First-principles data

Q: What does r2SCAN meta-GGA give for intermetallic La2Co2Sn (No. 15)?
A: The magnetic moment is 0.00 μB/atom.

Task: estimate the MACE-MPA-0+D3(BJ) (machine-learned potential) result for Cs4CrS4 (cesium chromium sulfide) (No. 121).
Answer: G_Hill 6.68 GPa, E_VRH 17.56 GPa, single-crystal elastic constant C11 25.14 GPa, single-crystal elastic constant C12 11.28 GPa, single-crystal elastic constant C13 7.99 GPa and single-crystal elastic constant C33 37.91 GPa